Simulation summary

Ca2Fe9O13 (C2/m), (0 0 1) slab, top layer O, then Fe and, on the other side, top layer CaO, then O by r²SCAN => average surface energy 1.45 J/m², average isotropic surface stress (positive = tensile) -0.9 N/m
LaAg2F6 (C2/m) by HSE => calculated band gap in one spin channel 5.18 eV
Y3As2Te (P-3m1) by r2SCAN with the coupling to phonons => γ (r2SCAN) 3.81 mJ/(mol K²)
Ba3Mn2ZrO9 (P6_3/mmc), temp. 600 K by r2SCAN+U => cubic-to-harmonic force ratio in percent at classical thermal displacements 19, four-phonon scattering as a percentage of all scattering of heat-carrying phonons 9, percentage of κ_lat carried by phonon coherences 19
MgSc3Zr2N6 (C2/m) by r²SCAN => volume per atom 11.5 A^3/atom
K2BaMo2O8 (R-3m), +2% uniaxial strain along [1-100] by GGA-PBEsol => volume per atom 17.0 A^3/atom
La3SnO (Pm-3m), -0.8% biaxial strain in the (001) plane by DFT-LDA => minimum optical phonon frequency ω_min at the Γ point (imaginary modes negative) 96.20 cm-1
NbInO2 (R-3m), using the VInO2 cell parameters by HSE => calculated band gap 0.00 eV